Calculated properties

With PBE, we obtain for AlAs (-3% axial strain in the [111] direction) a hole eff. mass (directional harmonic avg.) of 0.234 mₑ, an elastic strain energy of 8.276 meV/atom and a uniaxial stress (tension positive) of -3.696 GPa.
With PBE, we obtain for CdSnO3 in R32 (remark: doubtful) a hole eff. mass (directional harmonic avg.) of 1.729 mₑ.